First-principles data

Na2PbNpBr8 in P2/m was studied in r2SCAN+rVV10, where its nearest neighbours (Np–Br) equals 2.76 Å, its nearest neighbours (Na–Br) equals 2.82 Å and its nearest neighbours (Pb–Br) equals 2.90 Å.
Within DFT-HSE06, IrNi2Si4 in R-3m, #166 is found to have a theoretical band gap of 0.0 eV.
Within DFT-r2SCAN, LiCdF3 in P6322, #182 is found to have an electron density of states mass of 0.55 m_e, an effective density of conduction states at 300 K of 1e+19 per cm³, a distance to the next conduction band of 4.45 eV, a hole mass of 2.4 m_e, a hole density of states mass of 3.4 m_e and an effective density of valence states at 300 K of 1.6e+20 per cm³.
W (110) in contact with TaN-terminated Ta2N (10−11) was studied in r2SCAN+rVV10, where its work of separation equals 3.83 J/m², its work of adhesion (at most twice the metal's surface energy) equals 3.83 J/m², its contact angle equals 91 degrees and its spacing equals 1.59 Å.
Y2GaAlN4 in I-4 was studied in AM05 (remark: doubtful), where its mean electron mass equals 0.64 m_e.
SrAu2Ge2 in I4/mmm was studied in DFT-r2SCAN, where its unscreened plasma energy of free electrons equals 5.79 eV, its least unscreened plasma energy over polarisations equals 5.17 eV, its lowest plasmon equals 13.95 eV, its sunlight absorbed by an opaque piece equals 43 %, its daylight through a 10 nm film equals 29 % and its width of hyperbolic range equals 0.00 eV.
Within r2SCAN + SOC, NbVCo2 in P4/mmm is found to have a spin magnetisation of 0.84 T.
Within r2SCAN+rVV10, C9H16O5 in P21, #4 is found to have a volume of 8 Å³/atom.
Within DFT-r2SCAN, V3RuIr6 in P21/m, #11 is found to have a net moment of 0.1 μB/atom.
TmCr2Si2 in I4/mmm, #139 was studied in DFT-r2SCAN, where its states at the Fermi level equals 0.43 per eV per atom.
TiCr2AlC2 (chromium titanium aluminum carbide) in P63/mmc, #194 was studied in DFT (LDA), where its density of states within about 0.4 eV of the Fermi level equals 0.756 states/eV per atom, its largest spin moment on one atom equals 0.000 μB and its spin polarisation near the Fermi level equals 17.02 %.
monoclinic KClO3 in P21/m was studied in DFT-r2SCAN, where its rms displacement at 298 K (O, a) equals 0.171 Å, its rms displacement at 298 K (O, b) equals 0.180 Å and its rms displacement at 298 K (O, c) equals 0.209 Å.